HgZnS2 in P3m1 by SevenNet-l3i5 (machine-learned potential) → cell volume 94.07 Å³, number of formula units Z 1
chalcopyrite ZnSiAs2 by PET-OMAD-S (machine-learned potential) → cell volume (16 atoms) 342.2 Å³
bcc Ta by r2SCAN → cell volume (2 atoms) 36.19 Å³, volume per atom 18.10 Å³
Na3AuI4 in R-3m by PBE → cell volume (hexagonal axes, 24 atoms) 792.3 Å³
Na2Sn(OH)6 in R-3 by r2SCAN+rVV10 → cell volume (hexagonal axes) 416.2 Å³, number of formula units Z 3, volume per atom 9.250 Å³
Al5P2AsBi2 in I-4m2 by HSE06 → cell volume 501.4 Å³, number of formula units Z 2, volume per atom 25.07 Å³
TiO(CO3) in P2_12_12_1 by r2SCAN → cell volume (24 atoms) 335.0 Å³
AuSiNS in I4/mmm by r2SCAN+rVV10 → cell volume (16 atoms) 225.1 Å³
D022 TiAl3 by r2SCAN → cell volume 125.2 Å³, number of formula units Z 2
Y2PtAl in P4/mmm by r2SCAN+D3(BJ)+SOC → cell volume (Z = 1) 87.43 Å³
ZrTe2 in P-3m1 by PBE+D3(BJ) → cell volume 84.35 Å³, number of atoms in the cell 3
Ba3IrIn2 in C2/c by r2SCAN → cell volume (Z = 4) 903.8 Å³
CoPd in R-3m by MEAM (force field) → cell volume (hexagonal axes, Z = 3) 78.95 Å³
In11VMo12O48 in Cmmm by r2SCAN+U → cell volume 1719 Å³, number of atoms in the cell 144
MnFeSnSb2(PO4)6 in R3 by r2SCAN+U → cell volume (hexagonal axes, 105 atoms) 1345 Å³
Hf6Ge7Se7 in P4/nmm by r2SCAN+rVV10 → cell volume (40 atoms) 758.8 Å³
InGaP2 in P3m1 by GFN1-xTB (tight binding) → cell volume 193.1 Å³, number of formula units Z 2, volume per atom 24.13 Å³
ordered AlP0.25Sb0.75 in P-4m2 by SevenNet-0+D3(BJ) (machine-learned potential) → cell volume (8 atoms) 211.5 Å³, volume per atom 26.44 Å³
TlCdRhI6 in P312 by PET-MAD-S 1.6 (machine-learned potential) → cell volume (Z = 1) 358.3 Å³, volume per atom 39.81 Å³
SiPd in P6_3/mmc by SevenNet-l3i5 (machine-learned potential) → cell volume (Z = 2) 64.11 Å³
Bi2S5 in P-1 by r2SCAN+rVV10 → cell volume (70 atoms) 1784 Å³
double perovskite Ba2MgWO6 in Fm-3m by r2SCAN → cell volume 534.0 Å³, number of formula units Z 4, volume per atom 13.35 Å³
NiS in R-3m by optB86b-vdW → cell volume (hexagonal axes) 188.4 Å³, number of atoms in the cell 12, volume per atom 15.70 Å³
Rh2Zr2O7 in Fd-3m by r2SCAN → cell volume (88 atoms) 961.0 Å³
BaSnO2 in P4mm by LDA → cell volume 69.15 Å³, number of formula units Z 1
CrFeAl in P3m1 by r2SCAN → cell volume 76.50 Å³, number of atoms in the cell 6
Be2SiO4 in I-42d by r2SCAN → cell volume 227.1 Å³, number of formula units Z 4
TiV2Cr in P4/mmm by MACE-MPA-0 (machine-learned potential) → cell volume (4 atoms) 54.73 Å³
monoclinic InSe in C2/m by optB86b-vdW → cell volume (Z = 4) 211.6 Å³
Al2PBr in R-3m by PBE → cell volume (hexagonal axes) 249.0 Å³, number of formula units Z 3
NiAuAl2 in P3m1 by OFR2 → cell volume 58.37 Å³, number of formula units Z 1
TeS3 in R-3c by TM → cell volume (hexagonal axes) 490.0 Å³, number of atoms in the cell 24, volume per atom 20.42 Å³